Simulation summary

r²SCAN run on Au6In [P4/mmm] finished: electronic density of states N(EF) with SO coupling = 0.32 per eV per atom
r²SCAN run on Y2InGa2 [No. 127] finished: ρλ along the worst axis = 19.4 ×10⁻¹⁶ Ω m²
HSE run on Fr2AuO2 [No. 139] finished: max abs(m) in O atomic spheres = 0.35 Bohr magnetons, max abs(m) in Au atomic spheres = 0.23 Bohr magnetons
HSE run on Ag2ZnIn2S5 [No. 8] finished: theoretical minimum vertical band gap = 1.285 eV
GGA-PBEsol run on Sr2ZrSnO6 [P21/c] finished: Debye characteristic temperature from elastic data = 525.1 K
PET-MAD-S 1.6 (machine-learned potential) run on InGaB2As4 [No. 38] (remark: without LO-TO splitting) finished: maximum zone-center phonon frequency (no LO-TO splitting) = 602 cm-1
r2SCAN+U run on CaMnTi(PO4)3 [No. 9] finished: hole effective density of states (Nv) at room temperature = 5.1e+19 cm⁻³, separation of the two highest valence bands in the VBM spin channel = 0.43 eV, depth of the opposite-spin valence-band top below the VBM = 0.93 eV
r²SCAN run on Y2Pd4InGa3 [No. 115] finished: minimum Pd–Ga interatomic distance = 2.45 Å, minimum Pd–In interatomic distance = 2.69 Å, minimum Y–Pd interatomic distance = 3.10 Å
HSE run on zinc-blende CdTe [F-43m], As on Te's site next to a vacancy of Cd (remark: As_Te–v_Cd can rearrange into a lower defect) finished: pairing energy (Fermi energy at the conduction band edge, positive means attraction) = -0.92 eV
r²SCAN run on HfZr2Ir [No. 121] finished: hafnium 5d occupation number per atom = 3.0, barycentre of the filled part of the Hf 5d band referenced to the Fermi energy = -1.82 eV, zirconium 4d occupation number per atom = 3.1, barycentre of the filled part of the Zr 4d band referenced to the Fermi energy = -1.82 eV, iridium 5d occupation number per atom = 7.9, barycentre of the filled part of the Ir 5d band referenced to the Fermi energy = -3.38 eV
GGA-PBEsol run on antiperovskite Cr3GaN (111) surface, spin-paired calculation finished: surface energy γ = 2.49 J/m²
r²SCAN run on TaFeRuGa [F-43m], at 300 K finished: cubic-to-harmonic force ratio in percent at classical thermal displacements = 10, percentage of the inverse lifetime of heat-carrying phonons due to four-phonon collisions = 5, percentage of lattice thermal conductivity from wave-like tunnelling = 0.00
r2SCAN+rVV10 run on C14H10N2O4PtS4 [No. 2] finished: electron density-of-states effective mass = 2.3 mₑ, conduction-band effective DOS at room temperature = 9e+19 cm⁻³, energy separation to the next conduction band = 0.69 eV, mh = 6.8 mₑ, density-of-states mass md* for holes = 8.4 mₑ, hole effective density of states (Nv) at room temperature = 6.1e+20 cm⁻³
r²SCAN run on LaCu3Ga2 [No. 65] finished: gallium 4s occupation number per atom = 1.2, barycentre of the filled part of the Ga 4s band referenced to the Fermi energy = -6.73 eV, gallium 4p occupation number per atom = 2.5, barycentre of the filled part of the Ga 4p band referenced to the Fermi energy = -3.19 eV
r²SCAN run on Sc3Zr3MnAs2 [No. 189] finished: EFG tensor eigenvalue Vzz for Sc = 0.55 ×10²¹ V/m², asymmetry parameter η of the Sc EFG tensor = 0.89, magnitude of the Sc quadrupole coupling constant = 2.93 MHz, maximum scandium nuclear quadrupole resonance (NQR) frequency = 0.574 MHz, EFG tensor eigenvalue Vzz for Zr = -4.34 ×10²¹ V/m², asymmetry parameter η of the Zr EFG tensor = 0.10
HSE run on thortveitite-type Sc2Si2O7 finished: theoretical minimum vertical band gap = 6.640 eV
PBEsol+DMFT at 600 K with no U on the anions and a fixed double counting run on NiPd2Se [No. 63], double counting: fixed, bands: pbesol, kelvin: 600 finished: proportion of states on the magnetic ions at the poorer edge of the DMFT band gap, defined as 0 if the gap is absent or set by a broad band = 0.00 %
r²SCAN run on Ca2InRhO6 (001) surface [No. 14], outermost layer O, subsurface O, InRh, O, O and O, from the bulk band edges finished: valence band maximum below the vacuum level = 5.60 eV
r²SCAN run on Cu2GaAlSe2S2 [C2] finished: bulk modulus divided by modulus of rigidity = 2.25, longitudinal elastic wave velocity (vl) = 5.20 km s⁻¹, vt = 2.75 km s⁻¹, vm = 3.07 km s⁻¹, TD = 337 K, κ_min = 0.81 W/mK
WC run on SrPbCdO2Cl2 [No. 8] (remark: doubtful: it includes the strain energy of another functional's geometry) finished: formation energy = -1.72 eV atom⁻¹
MS1 run on Y2CS [No. 160], (11-20) biaxial strain, ε∥ = -2.25%, ε⊥ = 0 finished: E(ε) − E(0) = 17.39 meV atom⁻¹, average in-plane stress (tensile positive) = -6.554 GPa
r²SCAN run on Zr4Ni3As8 [No. 115] finished: ε2^inter(0.5 eV) = 73, ε2^inter(0.75 eV) = 50, ε2^inter(1 eV) = 43, ε2^inter(1.25 eV) = 38, ε2^inter(1.5 eV) = 30, ε2^inter(2 eV) = 21
r²SCAN run on Pd2V3TeS6 [No. 189] finished: palladium 4d occupation number per atom = 9.2, barycentre of the filled part of the Pd 4d band referenced to the Fermi energy = -2.41 eV, vanadium 3d occupation number per atom = 4.0, barycentre of the filled part of the V 3d band referenced to the Fermi energy = -2.48 eV, tellurium 5s occupation number per atom = 1.9, barycentre of the filled part of the Te 5s band referenced to the Fermi energy = -11.41 eV
r²SCAN run on Sr3Sc2(SeO3)6 [No. 167] finished: formation energy = -2.02 eV atom⁻¹